Within r2SCAN+rVV10, MgIn2SnP4 in P-42m is found to have a density of 4.11 g/cm³, an energy above competing phases of 10 meV/atom and a cohesive energy of 3.46 eV/atom. Within HSE06, Y3ONSe2 in C2/m is found to have a calculated least direct gap of 3.04 eV.